Calculated properties

When orthorhombic InNbWO₆ [Ima2, no. 46] is calculated with r²SCAN+U, the cell volume V is 570.6 Å³, the number of atoms in the cell is 36 and the volume per atom is 15.85 Å³. We ran DFT (r2SCAN) on tetragonal CaCuIn₅ [P4/mmm, no. 123] and found that its conventional cell volume (Z = 1) is 165.1 Å³. When orthorhombic MnAlB [Cmmm, no. 65] is calculated with DFT (PBEsol), the unit cell volume (12 atoms) is 129.6 Å³. When trigonal CoOsIr [P3m1, no. 156] is calculated with DFT (PBEsol), the unit-cell volume is 233.3 Å³ and the number of atoms in the cell is 18.